Computed values

Calculations on Ba2Pt4In3Ga in P-4m2, #115 with r²SCAN yield a unit-cell volume of 238.5 Å³ and a number of atoms in the cell of 10. With r²SCAN, we obtain for AgZn6Ga12 in R-3, #148 a unit-cell volume (hexagonal axes, Z = 3) of 1005 Å³. Calculations on HfZr2NbO8 in Pmm2, #25 with PET-MAD-S 1.6 (machine-learned potential) yield a unit-cell volume (Z = 1) of 132.0 Å³ and a volume per atom of 11.00 Å³. With r²SCAN, we obtain for Tl4WO5 in F-43m, #216 a unit-cell volume (Z = 4) of 1184 Å³ and a volume per atom of 29.61 Å³. Calculations on MgCdS2 in I41/amd, #141 with r²SCAN yield a unit-cell volume of 305.3 Å³ and a number of atoms in the cell of 16. Calculations on MgZnSSe in R3m, #160 with GGA-PBEsol yield a unit-cell volume (hexagonal axes) of 269.6 Å³ and a number of formula units Z of 3. With HSE, we obtain for SrAg2Se2 in P-3m1 a unit-cell volume (Z = 1) of 125.1 Å³. With HSE, we obtain for Mg4Al3Cr4SbS16 in P2/m, #10 a unit-cell volume of 543.2 Å³ and a number of atoms in the cell of 28. Calculations on TiWRu2 in P4/mmm, #123 with PET-OMAD-S (machine-learned potential) yield a unit-cell volume of 57.09 Å³, a number of atoms in the cell of 4 and a volume per atom of 14.27 Å³. Calculations on Sc6Se2S3 in C2/m with r²SCAN yield a unit-cell volume (22 atoms) of 435.8 Å³. Calculations on LiCaN in Pnma, #62 with optB86b-vdW yield a unit-cell volume (12 atoms) of 168.7 Å³ and a volume per atom of 14.06 Å³. Calculations on ScZr12Al3 in P4/mmm with r²SCAN yield a unit-cell volume of 346.1 Å³ and a number of atoms in the cell of 16. Calculations on Ga4YInAl4N10 in Pm with GGA-PBEsol yield a unit-cell volume (20 atoms) of 194.7 Å³. Calculations on Ba2GdInSe5 in Cmc21, #36 with LAK yield a unit-cell volume (Z = 4) of 1150 Å³. Calculations on GeSiO4 in Cc with r²SCAN yield a unit-cell volume of 370.6 Å³ and a number of formula units Z of 4. With SevenNet-0 (machine-learned potential), we obtain for Zn3Se2Te in Imm2 a unit-cell volume of 306.4 Å³, a number of atoms in the cell of 12 and a volume per atom of 25.53 Å³. With GGA-PBEsol, we obtain for La2Cu2AsP in C2/m a unit-cell volume of 480.8 Å³ and a number of formula units Z of 4. Calculations on CaGa2S4 in P21/c with r²SCAN yield a unit-cell volume (56 atoms) of 1275 Å³. With vdW-DF3-opt2, we obtain for ScZrRuCu in P4mm a unit-cell volume (4 atoms) of 67.35 Å³. Calculations on B2 NiSi in Pm-3m, #221 with GGA-PBE yield a unit-cell volume of 22.93 Å³ and a number of atoms in the cell of 2. Calculations on SrZnOS in P63mc with r²SCAN yield a unit-cell volume (8 atoms) of 153.4 Å³. With r2SCAN+rVV10, we obtain for Ba4MnSb4 in P42/nmc, #137 a unit-cell volume (Z = 2) of 713.0 Å³. With PET-MAD-S 1.6 (machine-learned potential), we obtain for Zn4S3Se in P3m1, #156 a unit-cell volume of 162.9 Å³ and a number of atoms in the cell of 8. With GGA-PBEsol, we obtain for RbK2Ag3C6 in C2/m a unit-cell volume of 586.7 Å³ and a number of atoms in the cell of 24. With SevenNet-0 (machine-learned potential), we obtain for NaAgO in F-43m a unit-cell volume of 185.4 Å³, a number of formula units Z of 4 and a volume per atom of 15.45 Å³. Calculations on Cu2Sn3 in P-3m1 with PBEsol+D3(BJ) yield a unit-cell volume (5 atoms) of 98.27 Å³. With r²SCAN, we obtain for Be in P63/mmc, #194 a unit-cell volume of 15.82 Å³, a number of atoms in the cell of 2 and a volume per atom of 7.912 Å³. With r²SCAN, we obtain for HgAl2S3 in P-3m1, #164 a unit-cell volume of 535.2 Å³ and a number of atoms in the cell of 24. Calculations on TaCu5 in P4/mmm, #123 with ADP (force field) yield a unit-cell volume of 77.49 Å³ and a number of atoms in the cell of 6. With PET-OMAD-S (machine-learned potential), we obtain for Ti4AlGe in I422, #97 a unit-cell volume (Z = 2) of 192.9 Å³. Calculations on MgSeO4 in Pnma, #62 with r²SCAN yield a unit-cell volume (Z = 4) of 298.3 Å³. With LDA, we obtain for TiTaNbCo in F-43m, #216 a unit-cell volume of 233.1 Å³ and a number of atoms in the cell of 16.